| Compound | Symmetry | Method | Remark | Result |
|---|---|---|---|---|
| Ta2Ag9Ni | P4/mmm | DFT-r2SCAN | doubtful; another spin order may be lower | net magnetic moment 4.31 μB per formula unit |
| SrTh2H6 | P4/nmm | DFT-r2SCAN | - | magnetic moment 0.00 μB/formula unit |
| Heusler CrNi2Al | - | DFT-PBEsol | another spin order may be lower | magnetic moment 3.14 μB per formula unit |
| Mn3Fe5O12 | P1 | r2SCAN+U | - | magnetic moment 0.00 μB/formula unit |
| LiScPt2 | Fm-3m | DFT-PBEsol | - | total spin moment 0.00 μB per formula unit |
| V(C4O4)(OH)·3H2O | P-1 | r2SCAN+U+rVV10 | - | net magnetic moment 2.0 μB per formula unit |
| Fe3RuO6 | Ia-3 | r2SCAN+U | the magnetic order is undecided | magnetic moment 0.00 μB per formula unit |
| HfCrMn | Pm | DFT-r2SCAN | - | total spin moment per formula unit 0.07 μB |